Calculated properties

## MgZnSSe (P3m1)
PBEsol results
unit-cell volume: 90.16 Å³
number of atoms in the cell: 4

## intermetallic Nb6MoMn (Cmmm)
MACE-MPA-0 (machine-learned potential) results
unit-cell volume (Z = 2): 272.4 Å³

## BaSnF6 (barium hexafluorostannate) (R-3)
r2SCAN+rVV10 results
unit-cell volume (hexagonal axes): 340.8 Å³
number of atoms in the cell: 24
volume per atom: 14.20 Å³

## HfTiNbSi6 (hafnium titanium niobium silicide) (Imm2)
PET-OMat-S (machine-learned potential) results
unit-cell volume: 272.5 Å³
number of formula units Z: 2
volume per atom: 15.14 Å³

## YZr4N6 (yttrium zirconium nitride) (C2/m)
r2SCAN+rVV10 results
unit-cell volume (22 atoms): 292.8 Å³
volume per atom: 13.31 Å³

## NaCoRh2O5 (sodium cobalt rhodium oxide) (Cmcm)
r2SCAN+U results
unit-cell volume: 381.2 Å³
number of atoms in the cell: 36

## Re3Se4Cl (P-1)
r2SCAN+rVV10 results
unit-cell volume: 356.0 Å³
number of formula units Z: 2

## Pb8Mo7O28(AsO4) (P-4)
r2SCAN results
unit-cell volume: 703.2 Å³
number of formula units Z: 1

## intermetallic Pt10CdIn (Cmmm)
PET-MAD-S 1.6 (machine-learned potential) results
unit-cell volume (Z = 2): 381.5 Å³
volume per atom: 15.90 Å³

## Zr3Ir2PdGaAl2 (Amm2)
PBEsol results
unit-cell volume: 306.0 Å³
number of atoms in the cell: 18
volume per atom: 17.00 Å³

## intermetallic Li4RhAgSn2 (P-4m2)
r2SCAN results
unit-cell volume (8 atoms): 130.8 Å³
volume per atom: 16.35 Å³

## ZrTaSnTe6 (P3m1)
HSE06+D3(BJ) results
unit-cell volume: 245.5 Å³
number of atoms in the cell: 9